{"formula": "zincblende MgTe", "case": "electron transport", "xc": "PBEsol on HSE06 bands + spin-orbit coupling", "μ_drift (300 K) [cm²/(V s)]": 460, "weighted mobility μw at room temperature [cm²/(V s)]": 36, "diffusivity at room temperature [cm²/s]": 12, "carrier momentum relaxation time τm at room temperature [fs]": 50, "percentage of resistivity due to acoustic-phonon scattering, rounded to the nearest 5 percent": 5, "conductivity effective mass at room temperature [m_0]": 0.19}
{"formula": "2H-WSe2", "case": "holes", "xc": "PBEsol on HSE06 bands + spin-orbit coupling", "μ_drift (300 K) [cm²/(V s)]": 390, "weighted mobility μw at room temperature [cm²/(V s)]": 290, "diffusivity at room temperature [cm²/s]": 10, "carrier momentum relaxation time τm at room temperature [fs]": 150, "percentage of resistivity due to acoustic-phonon scattering, rounded to the nearest 5 percent": 30, "conductivity effective mass at room temperature [m_0]": 0.70}